{"compound": "Ta2NiB3", "space_group": "Fmmm", "method": "r²SCAN", "Ta 5d partial density of states at the Fermi level per eV per Ta atom": 0.26, "Ni 3d partial density of states at the Fermi level per eV per Ni atom": 0.21, "B 2p partial density of states at the Fermi level per eV per B atom": 0.050}
{"compound": "La2Pd12P7", "space_group": "P-3", "method": "r²SCAN", "La 5d partial density of states at the Fermi level per eV per La atom": 0.52, "La 4f partial density of states at the Fermi level per eV per La atom": 0.080, "Pd 4d partial density of states at the Fermi level per eV per Pd atom": 0.36, "P 3p partial density of states at the Fermi level per eV per P atom": 0.47}
{"compound": "Sc2TaRh3", "space_group": "Cmmm", "method": "r²SCAN", "Sc 3d partial density of states at the Fermi level per eV per Sc atom": 0.41, "Ta 5d partial density of states at the Fermi level per eV per Ta atom": 1.18, "Rh 4d partial density of states at the Fermi level per eV per Rh atom": 0.57}
{"compound": "BaRhAl9", "space_group": "P63/mmc", "method": "r²SCAN", "Ba 5d partial density of states at the Fermi level per eV per Ba atom": 0.37, "Rh 4d partial density of states at the Fermi level per eV per Rh atom": 0.22, "Al 3p partial density of states at the Fermi level per eV per Al atom": 0.28}
{"compound": "BiMgNi2O6", "space_group": "R3", "method": "r2SCAN+U", "Bi 6s partial density of states at the Fermi level per eV per Bi atom": 0.002, "Bi 6p partial density of states at the Fermi level per eV per Bi atom": 0.009, "Ni 3d partial density of states at the Fermi level per eV per Ni atom": 0.27, "O 2p partial density of states at the Fermi level per eV per O atom": 0.22}
{"compound": "WCr7", "space_group": "R-3m", "method": "r²SCAN", "W 5d partial density of states at the Fermi level per eV per W atom": 0.093, "Cr 3d partial density of states at the Fermi level per eV per Cr atom": 0.095}
{"compound": "La3Ga2Al4", "space_group": "C2/m", "method": "r²SCAN", "La 5d partial density of states at the Fermi level per eV per La atom": 0.92, "La 4f partial density of states at the Fermi level per eV per La atom": 0.056, "Ga 4s partial density of states at the Fermi level per eV per Ga atom": 0.010, "Ga 4p partial density of states at the Fermi level per eV per Ga atom": 0.20, "Al 3p partial density of states at the Fermi level per eV per Al atom": 0.25}
{"compound": "NiPd2Sb4", "space_group": "C2/m", "method": "r²SCAN", "Ni 3d partial density of states at the Fermi level per eV per Ni atom": 0.44, "Pd 4d partial density of states at the Fermi level per eV per Pd atom": 0.18, "Sb 5s partial density of states at the Fermi level per eV per Sb atom": 0.058, "Sb 5p partial density of states at the Fermi level per eV per Sb atom": 0.41}
{"compound": "CrGa", "space_group": "R-3m", "method": "r²SCAN", "Cr 3d partial density of states at the Fermi level per eV per Cr atom": 0.41, "Ga 4s partial density of states at the Fermi level per eV per Ga atom": 0.049, "Ga 4p partial density of states at the Fermi level per eV per Ga atom": 0.17}
{"compound": "CrFe2Rh9", "space_group": "P4/mmm", "method": "r²SCAN", "Cr 3d partial density of states at the Fermi level per eV per Cr atom": 0.84, "Fe 3d partial density of states at the Fermi level per eV per Fe atom": 0.44, "Rh 4d partial density of states at the Fermi level per eV per Rh atom": 0.80}
{"compound": "ScMg4Ag5", "space_group": "P4/mmm", "method": "r²SCAN", "Sc 3d partial density of states at the Fermi level per eV per Sc atom": 1.05, "Ag 4d partial density of states at the Fermi level per eV per Ag atom": 0.035}
{"compound": "Ti3FeAs2", "space_group": "P-4m2", "method": "r²SCAN", "Ti 3d partial density of states at the Fermi level per eV per Ti atom": 1.11, "Fe 3d partial density of states at the Fermi level per eV per Fe atom": 0.43, "As 4s partial density of states at the Fermi level per eV per As atom": 0.010, "As 4p partial density of states at the Fermi level per eV per As atom": 0.091}
{"compound": "Ca2Pt4AgSi3", "space_group": "P-4m2", "method": "r²SCAN", "Ca 3d partial density of states at the Fermi level per eV per Ca atom": 0.35, "Pt 5d partial density of states at the Fermi level per eV per Pt atom": 0.37, "Ag 4d partial density of states at the Fermi level per eV per Ag atom": 0.087, "Si 3p partial density of states at the Fermi level per eV per Si atom": 0.59}
{"compound": "Ta2NbRu", "space_group": "P4/mmm", "method": "r²SCAN", "Ta 5d partial density of states at the Fermi level per eV per Ta atom": 0.29, "Nb 4d partial density of states at the Fermi level per eV per Nb atom": 0.47, "Ru 4d partial density of states at the Fermi level per eV per Ru atom": 0.33}
{"compound": "Ta3W3Mo2", "space_group": "Immm", "method": "r²SCAN", "Ta 5d partial density of states at the Fermi level per eV per Ta atom": 0.31, "W 5d partial density of states at the Fermi level per eV per W atom": 0.41, "Mo 4d partial density of states at the Fermi level per eV per Mo atom": 0.35}
{"compound": "CrCo3Ni", "space_group": "P-1", "method": "r²SCAN", "Cr 3d partial density of states at the Fermi level per eV per Cr atom": 0.79, "Co 3d partial density of states at the Fermi level per eV per Co atom": 0.78, "Ni 3d partial density of states at the Fermi level per eV per Ni atom": 0.65}
{"compound": "La4IrPTe2", "space_group": "P2/m", "method": "r2SCAN+rVV10", "La 5d partial density of states at the Fermi level per eV per La atom": 1.07, "La 4f partial density of states at the Fermi level per eV per La atom": 0.092, "Ir 5d partial density of states at the Fermi level per eV per Ir atom": 0.19, "P 3p partial density of states at the Fermi level per eV per P atom": 0.12, "Te 5s partial density of states at the Fermi level per eV per Te atom": 0.010, "Te 5p partial density of states at the Fermi level per eV per Te atom": 0.089}
{"compound": "MgRh3Zn4", "space_group": "P4/mmm", "method": "r²SCAN", "Rh 4d partial density of states at the Fermi level per eV per Rh atom": 0.32, "Zn 3d partial density of states at the Fermi level per eV per Zn atom": 0.011}
{"compound": "Sr2Pd2In", "space_group": "C2/c", "method": "r²SCAN", "Sr 4d partial density of states at the Fermi level per eV per Sr atom": 0.24, "Pd 4d partial density of states at the Fermi level per eV per Pd atom": 0.12, "In 5s partial density of states at the Fermi level per eV per In atom": 0.033, "In 5p partial density of states at the Fermi level per eV per In atom": 0.50}
{"compound": "CaPd3Si2", "space_group": "P6/mmm", "method": "r²SCAN", "Ca 3d partial density of states at the Fermi level per eV per Ca atom": 0.43, "Pd 4d partial density of states at the Fermi level per eV per Pd atom": 0.19, "Si 3p partial density of states at the Fermi level per eV per Si atom": 0.41}
{"compound": "Zr2Rh4Ir2B", "space_group": "I4/mmm", "method": "r²SCAN", "Zr 4d partial density of states at the Fermi level per eV per Zr atom": 0.12, "Rh 4d partial density of states at the Fermi level per eV per Rh atom": 0.76, "Ir 5d partial density of states at the Fermi level per eV per Ir atom": 0.66, "B 2p partial density of states at the Fermi level per eV per B atom": 0.082}
{"compound": "Y2CoNi3", "space_group": "R-3m", "method": "r²SCAN", "Y 4d partial density of states at the Fermi level per eV per Y atom": 0.36, "Ni 3d partial density of states at the Fermi level per eV per Ni atom": 0.37, "Co 3d partial density of states at the Fermi level per eV per Co atom": 0.71}
{"compound": "Zr2Ti4In3N3", "space_group": "C2/c", "method": "r²SCAN", "Zr 4d partial density of states at the Fermi level per eV per Zr atom": 0.53, "Ti 3d partial density of states at the Fermi level per eV per Ti atom": 0.92, "In 5s partial density of states at the Fermi level per eV per In atom": 0.015, "In 5p partial density of states at the Fermi level per eV per In atom": 0.14, "N 2p partial density of states at the Fermi level per eV per N atom": 0.043}
{"compound": "Y6AgZn3", "space_group": "P21/m", "method": "r²SCAN", "Y 4d partial density of states at the Fermi level per eV per Y atom": 1.00, "Ag 4d partial density of states at the Fermi level per eV per Ag atom": 0.043, "Zn 3d partial density of states at the Fermi level per eV per Zn atom": 0.016}
{"compound": "Rb2NaZnF6", "space_group": "Fm-3m", "method": "r²SCAN", "Zn 3d partial density of states at the Fermi level per eV per Zn atom": 1.56, "F 2p partial density of states at the Fermi level per eV per F atom": 0.78}
{"compound": "CeCuSb2", "space_group": "P4/nmm", "method": "r²SCAN", "Ce 5d partial density of states at the Fermi level per eV per Ce atom": 0.18, "Ce 4f partial density of states at the Fermi level per eV per Ce atom": 1.05, "Cu 3d partial density of states at the Fermi level per eV per Cu atom": 0.082, "Sb 5s partial density of states at the Fermi level per eV per Sb atom": 0.021, "Sb 5p partial density of states at the Fermi level per eV per Sb atom": 0.26}
{"compound": "Ba4Ru3O10", "space_group": "I4/mmm", "method": "r²SCAN", "Ba 5d partial density of states at the Fermi level per eV per Ba atom": 0.026, "Ru 4d partial density of states at the Fermi level per eV per Ru atom": 0.73, "O 2p partial density of states at the Fermi level per eV per O atom": 0.091}
{"compound": "Ba3Lu2TcO9", "space_group": "P-3m1", "method": "r²SCAN", "Ba 5d partial density of states at the Fermi level per eV per Ba atom": 0.029, "Lu 5d partial density of states at the Fermi level per eV per Lu atom": 0.028, "Lu 4f partial density of states at the Fermi level per eV per Lu atom": 0.010, "Tc 4d partial density of states at the Fermi level per eV per Tc atom": 1.06, "O 2p partial density of states at the Fermi level per eV per O atom": 0.087}
{"compound": "Y3TiAl8", "space_group": "R3m", "method": "r²SCAN", "Y 4d partial density of states at the Fermi level per eV per Y atom": 0.67, "Ti 3d partial density of states at the Fermi level per eV per Ti atom": 1.03, "Al 3p partial density of states at the Fermi level per eV per Al atom": 0.16}
{"compound": "Hf5Sn3N", "space_group": "P63/mcm", "method": "r²SCAN", "Hf 5d partial density of states at the Fermi level per eV per Hf atom": 0.62, "Sn 5s partial density of states at the Fermi level per eV per Sn atom": 0.004, "Sn 5p partial density of states at the Fermi level per eV per Sn atom": 0.096, "N 2p partial density of states at the Fermi level per eV per N atom": 0.070}
{"compound": "Y2Pd3PtGe4", "space_group": "P-4m2", "method": "r²SCAN", "Y 4d partial density of states at the Fermi level per eV per Y atom": 0.72, "Pd 4d partial density of states at the Fermi level per eV per Pd atom": 0.28, "Pt 5d partial density of states at the Fermi level per eV per Pt atom": 0.55, "Ge 4s partial density of states at the Fermi level per eV per Ge atom": 0.059, "Ge 4p partial density of states at the Fermi level per eV per Ge atom": 0.40}
{"compound": "Ba2PdAg3Sb4", "space_group": "P-4m2", "method": "r2SCAN+rVV10", "Ba 5d partial density of states at the Fermi level per eV per Ba atom": 0.34, "Pd 4d partial density of states at the Fermi level per eV per Pd atom": 0.52, "Ag 4d partial density of states at the Fermi level per eV per Ag atom": 0.097, "Sb 5s partial density of states at the Fermi level per eV per Sb atom": 0.038, "Sb 5p partial density of states at the Fermi level per eV per Sb atom": 0.62}